Computed values

compound & symmetry & system & theory & result \\
\hline
VZr3Se5Te3 & P3m1 & - & PBEsol+DMFT & Sommerfeld coefficient γ 58.55 mJ/(mol K²) \\
TaNi & P4/mmm & - & PBEsol+DMFT & Sommerfeld coefficient γ 5.010 mJ/(mol K²) \\
Nb2V3Ni & P63/mmc & - & r²SCAN & energy above the convex hull 23 meV per atom; cohesive energy per atom 5.38 eV/atom; DOS at E_F 1.09 per eV per atom; Sommerfeld parameter γ from the bare DOS at E_F 15.42 mJ/(mol K²); density 7.60 g/cm3 \\
Y2Zr3Ga4 & P21/c & - & r²SCAN & energy above the convex hull 6 meV per atom; cohesive energy per atom 4.75 eV/atom; DOS at E_F 0.55 per eV per atom; Sommerfeld parameter γ from the bare DOS at E_F 11.61 mJ/(mol K²); density 6.20 g/cm3 \\
AgCoPd2As2 & P-4m2 & - & PBEsol+DMFT & Sommerfeld coefficient γ 19.284 mJ/(mol K²) \\
cubic Hf3N4 & I-43d & - & r²SCAN & molar heat capacity at constant volume at 50 K 25.2 J/(mol K); molar heat capacity at constant volume at 100 K 57.4 J/(mol K); molar heat capacity at constant volume at 200 K 103.6 J/(mol K); molar heat capacity at constant volume at 298 K 131.6 J/(mol K); molar heat capacity at constant volume at 600 K 161.0 J/(mol K); molar heat capacity at constant volume at 1000 K 169.4 J/(mol K) \\
HfTe2 (hafnium ditelluride) & P63mc & - & r2SCAN+rVV10 & energy above the convex hull 7 meV per atom; cohesive energy per atom 4.87 eV/atom; DOS at E_F 0.14 per eV per atom; Sommerfeld parameter γ from the bare DOS at E_F 0.96 mJ/(mol K²); density 7.66 g/cm3; ΔH_f (incl. SOC) -0.972 eV/atom \\
HfV2O6 & C2/m & - & harmonic phonons (r2SCAN+U, with PBEsol+U's Born charges) & vibrational entropy at 298 K (r2SCAN+U) 167.4 J/(mol K); phonon heat capacity at 298 K in the harmonic approximation (r2SCAN+U) 163.8 J/(mol K); min ω_ph(q) over cell-doubling q (r2SCAN+U, < 0 if imaginary) 47 cm-1; high-to-low edge ratio of the lowest vibrational band gap in r2SCAN with a Hubbard U correction (1 if no gap exists) 1.08; r2SCAN+U wavenumber of the highest optical mode at Γ excluding the non-analytical term 971 cm-1; frequency of the most unstable phonon mode from r²SCAN+U (negative, or 0 if all modes are stable) 0 cm-1 \\
Co3Ge4 & C2/m & - & r²SCAN & energy above the convex hull 76 meV per atom; cohesive energy per atom 4.26 eV/atom; DOS at E_F 0.53 per eV per atom; Sommerfeld parameter γ from the bare DOS at E_F 8.68 mJ/(mol K²); density 7.90 g/cm3 \\
Rh3Co4Ni & Pmm2 & - & PBEsol+DMFT & Sommerfeld coefficient γ 107.04 mJ/(mol K²) \\
VMn2As4 & C2/m & - & r²SCAN & energy above the convex hull 60 meV per atom; cohesive energy per atom 3.61 eV/atom; DOS at E_F 0.28 per eV per atom; Sommerfeld parameter γ from the bare DOS at E_F 4.55 mJ/(mol K²); density 6.13 g/cm3 \\
Sr2MnPt3Ga4 & P-4m2 & - & r²SCAN & energy above the convex hull 32 meV per atom; cohesive energy per atom 4.31 eV/atom; DOS at E_F 0.51 per eV per atom; Sommerfeld parameter γ from the bare DOS at E_F 12.1 mJ/(mol K²); density 9.14 g/cm3; ΔH_f (incl. SOC) -0.772 eV/atom \\
Ni6SnSe2(1 0 0) & I4mm & 3.6 Å thick & PBEsol+DMFT & Sommerfeld coefficient γ 43.344 mJ/(mol K²) \\
SmCuIn2 & Cmcm & - & r2SCAN, quasi-harmonic to first order, at constant pressure, with the electrons' part, if any & heat capacity at constant pressure at room temperature (r2SCAN) 101.2 J/(mol K) \\
SrMg2As2 & C2/m & - & r²SCAN & direction-averaged CLTE at room temperature 12.55 10⁻⁶/K; Grüneisen constant γ at room temperature 1.280; heat capacity C_p at room temperature 118.15 J/(mol K); absolute entropy at 298.15 K 160.30 J/(mol K) \\
Ag7RhF12 & R-3 & - & r²SCAN & energy above the convex hull 70 meV per atom; cohesive energy per atom 3.10 eV/atom; DOS at E_F 0.41 per eV per atom; Sommerfeld parameter γ from the bare DOS at E_F 19.2 mJ/(mol K²); density 6.06 g/cm3 \\